Simulation summary

- Pd2LaSi (space group Cmcm): DFT (r2SCAN) spectral extent of optical hyperbolicity 0.00 eV, ⟨ε2^inter⟩ (800–2500 nm) 30
- Ba2LaB18 (space group P4/mmm): DFT (r2SCAN) spectral extent of optical hyperbolicity 0.12 eV, ⟨ε2^inter⟩ (800–2500 nm) 5.5
- ZnCu3La4 (space group Pmm2): DFT (r2SCAN) spectral extent of optical hyperbolicity 0.00 eV, ⟨ε2^inter⟩ (800–2500 nm) 40
- SnAu2BaSi (space group P4/nmm): DFT (r2SCAN) spectral extent of optical hyperbolicity 0.00 eV, ⟨ε2^inter⟩ (800–2500 nm) 20